Calculated properties

PuTa4O11 (P6322)
functional: r2SCAN+U
energy above hull: 9 meV/atom
states at Fermi level: 0.27 per eV per atom
unenhanced Sommerfeld coefficient: 10.4 mJ/(mol K²)
density: 9.08 g/cm³
states at Fermi level with spin-orbit coupling: 0.29 per eV per atom

LiCu2AsS4 (I-42m)
functional: r2SCAN
isochoric heat capacity (50 K): 47.2 J/(mol K)
isochoric heat capacity (100 K): 100.0 J/(mol K)
isochoric heat capacity (200 K): 158.4 J/(mol K)
isochoric heat capacity (298 K): 178.4 J/(mol K)
isochoric heat capacity (600 K): 193.6 J/(mol K)
isochoric heat capacity (1000 K): 197.6 J/(mol K)

ordered Hf0.5Zr0.5PdGe2 (P4mm, #99)
functional: PBEsol+DMFT
electronic heat capacity coefficient γ: 5.248 mJ/(mol K²)

Gd2 Ir1 O6 (P2_12_12_1, #19)
functional: r2SCAN
isochoric heat capacity (50 K): 35.1 J/(mol K)
isochoric heat capacity (100 K): 81.0 J/(mol K)
isochoric heat capacity (200 K): 142.2 J/(mol K)
isochoric heat capacity (298 K): 175.5 J/(mol K)
isochoric heat capacity (600 K): 209.7 J/(mol K)
isochoric heat capacity (1000 K): 218.7 J/(mol K)